With r²SCAN, we obtain for SrAu$_{5}$Zn (space group I$\bar{4}$m2) a unit cell volume of 274.9 Å³, a number of atoms in the cell of 14 and a volume per atom of 19.64 Å³.
With GGA-PBEsol, we obtain for InS (space group Pnma) a unit cell volume of 183.3 Å³ and a number of formula units Z of 4.
With r²SCAN, we obtain for ordered Ga$_{1.5}$Al$_{0.5}$O$_{3}$ (space group P6$_{3}$/mcm) a unit cell volume of 207.0 Å³, a number of atoms in the cell of 20 and a volume per atom of 10.35 Å³.
Calculations on BaZn$_{2}$Si (space group R$\bar{3}$m) with DFT-LDA yield a unit cell volume (hexagonal axes, Z = 3) of 262.7 Å³.
With MACE-MPA-0 (machine-learned potential), we obtain for KNaNb$_{2}$O$_{6}$ (space group R3m) a unit cell volume (hexagonal axes) of 403.2 Å³ and a number of atoms in the cell of 30.
Calculations on Rb$_{2}$Zn$_{2}$BeSe$_{4}$ (space group Ibam) with HSE yield a unit cell volume of 935.3 Å³, a number of formula units Z of 4 and a volume per atom of 25.98 Å³.
With DFT-LDA, we obtain for Ga$_{2}$AlPAs$_{2}$ (space group Cm) a unit cell volume (12 atoms) of 256.7 Å³.
Calculations on CoFe$_{2}$O$_{4}$ (space group Fd$\bar{3}$m) with SevenNet-0 (machine-learned potential) yield a unit cell volume of 625.9 Å³, a number of atoms in the cell of 56 and a volume per atom of 11.18 Å³.